Q: What does PET-OMAD-S (machine-learned potential) give for ordered Hf0.5Zr0.5TaSe4 (No. 12) (remark: doubtful: it includes the strain energy of another functional's geometry)?
A: The energy of formation is -1.0 eV/atom.

Task: estimate the r2SCAN meta-GGA result for KHo(CO3)2 (C2/c).
Answer: elastic constant (C11) 104 GPa, elastic constant (C12) 98.6 GPa, elastic constant (C13) 32.6 GPa, elastic constant (C22) 150 GPa, elastic constant (C23) 15.4 GPa and elastic constant (C33) 86.9 GPa

Q: What does r2SCAN meta-GGA give for La2AlSi2 (P4/mbm)?
A: The volume is 24 Å³/atom.

Task: estimate the r²SCAN shifted to the HSE06 gap result for RbSi3BO8 (C2).
Answer: onset of direct absorption at 1 per μm 8.31 eV, calculated onset above band gap 1.27 eV, onset of direct absorption at 10 per μm 9.23 eV, direct absorption at 589 nm 0.00 per μm and efficiency of an ideal solar cell 0.5 μm thick by direct absorption 0.0 %

Task: estimate the DFT (PBEsol) result for the point defect Al_Zr⁰ (site 2 of 5) in ScZr12Al3 (No. 123) (32-atom cell, from the pure elements).
Answer: defect formation energy -0.4 eV

Q: What does r2SCAN meta-GGA give for Li2TcO4 (No. 122)?
A: The hole mass (in the ab plane) is 19 m_e and the hole mass (along c) is 3.2 m_e.

Task: estimate the r2SCAN meta-GGA result for Ti2NiRh2CuAl2 (No. 115).
Answer: log moment slope with log volume 0.80 and hydrostatic bulk modulus 185 GPa

Task: estimate the r2SCAN meta-GGA result for LaAu2(SO4)4 (No. 12) (at 300 K).
Answer: median speed (heat carriers along the worst direction) 1.3 km/s and median lifetime (heat carriers along the worst direction) 9.3 ps

Q: What does DFT (PBEsol) give for Ba4PbO5 (No. 79) (remark: without LO-TO splitting)?
A: The top optical phonon is 375 cm-1.

Q: What does HSE06 hybrid DFT give for EuHg (No. 221) (started as Pnma) (remark: doubtful: it includes the strain energy of another functional's geometry)?
A: The energy of formation is -0.5 eV/atom.

Q: What does r²SCAN+rVV10 give for Ba2Zr6BCl17 (No. 87)?
A: The energy of formation is -2.3 eV/atom.

Task: estimate the HSE06+D3 result for (OF2)(CF4) (No. 36).
Answer: calculated least direct gap 6.52 eV, density 1.82 g/cm³ and energy above competing phases 30 meV/atom

Task: estimate the r2SCAN meta-GGA result for KTaF6 (P42/mcm).
Answer: volume 17 Å³/atom

Q: What does HSE06 hybrid DFT give for the Nb 3d5/2 photoelectron line of NbP (No. 109) (remark: The crystal has few states at the Fermi level, so the lifted electron may raise that level in the supercell, and the energy with it. In r2SCAN such crystals' lines lay up to 0.8 eV above those with the electron taken out)?
A: The binding energy from the Fermi level is 202.15 eV.

Task: estimate the HSE06 hybrid DFT result for Y on Zr's site in HfZrO4 (Pc) (an ordered alloy) (remark: the host may rearrange around Y_Zr(+1)).
Answer: transition level above valence band (+1/0) 0.42 eV and transition level below conduction band (+1/0) 5.16 eV

Q: What does r2SCAN meta-GGA give for ScCu4Au (No. 216)?
A: The nearest neighbours (Cu–Cu) is 2.44 Å, the nearest neighbours (Cu–Au) is 2.86 Å and the nearest neighbours (Sc–Cu) is 2.86 Å.

Q: What does r2SCAN meta-GGA give for Rb3LiCd2F9 (P-3m1)?
A: The mean field temperature is 211 K, the Curie Weiss temperature is 208 K and the magnon bandwidth is 1580 meV.

Q: What does r2SCAN meta-GGA give for L12 NbRh3?
A: The bulk modulus is 273 GPa.

Task: estimate the r2SCAN meta-GGA result for B20 FeGe.
Answer: energy of formation 0.1 eV/atom

Q: What does r2SCAN meta-GGA give for Bi2Se3 (No. 11) (-4.5% biaxial strain in the (100) plane)?
A: The lattice constant a is 7.837 Å, the lattice constant b is 3.975 Å, the lattice constant c is 9.915 Å, the density is 7.045 g/cm³, the mean distance to the nearest neighbour is 2.818 Å and the shortest distance from Bi to its first shell of neighbours is 2.810 Å.
As measured, unstrained Bi2Se3 (R-3m) has a density of 7500 kg/m³, or 7.5 g/cm³.

Task: estimate the r2SCAN meta-GGA result for the point defect Sc_i⁰ in Sc7NiCl12 (No. 148) (40-atom cell) (remark: doubtful).
Answer: net spin moment of the cell 3 μB

Q: What does r2SCAN meta-GGA give for FePd3 (Imm2) (remark: metallic, and in good metals electrons carry most of the heat)?
A: The bulk over shear modulus is 3.52, the longitudinal sound speed is 4.75 km/s, the transverse sound speed is 2.15 km/s, the mean sound speed is 2.43 km/s, the Debye temperature is 297 K and the minimum lattice thermal conductivity is 0.85 W/(m K).

Q: What does r²SCAN+rVV10 give for Ge substituting for Sb (site 1 of 2) in SnSb4Te7 (P-3m1) (1 in 12) (remark: doubtful)?
A: The substitution energy is 0.2 eV.

Task: estimate the r2SCAN meta-GGA result for Sc2Mo4Zn3C3 (No. 15).
Answer: field gradient Vzz (Sc) 3.74 ×10²¹ V/m², field gradient's asymmetry (Sc) 0.34, quadrupole coupling size (Sc) 19.9 MHz and highest NQR line (Sc) 4.21 MHz